Simulation summary

Task: estimate the r2SCAN result for CdS3SeSn3 [R3m, #160] (remark: doubtful: the gap is so narrow that the bands may be inverted).
Answer: CBM effective mass 0.17 m_e

Task: estimate the r2SCAN+rVV10 result for BGaN2 [Aem2, #39] (lattice parameters set to AlBN2 values) (remark: doubtful).
Answer: CBM effective mass 0.72 m_e

Q: What does LDA give for CaMoO4 [P4/nbm, #125]?
A: The CBM effective mass is 1.43 m_e.

Q: What does r2SCAN+U give for Ce2O3 [P-3m1, #164]?
A: The CBM effective mass is 2.40 m_e.